Task: estimate the r2SCAN meta-GGA result for SrV2O6 in Pnma.
Answer: aa component of the lattice thermal conductivity tensor at room temperature (BTE with r2SCAN force constants) 2.30 W/mK, lattice thermal conductivity along the b axis at room temperature (BTE, r2SCAN) 6.58 W/mK, c-axis lattice thermal conductivity at room temperature from the Boltzmann transport equation with r2SCAN 1.75 W/mK, phonon MFP at 50% of cumulative κL at room temperature from the Boltzmann transport equation with r2SCAN 12.2 nm, r2SCAN-BTE orientationally averaged lattice thermal conductivity at room temperature in the isotopically pure limit 3.56 W/mK and relative weight of four-phonon processes in the scattering of heat-conducting phonons at room temperature (r2SCAN Boltzmann transport) 6.3 %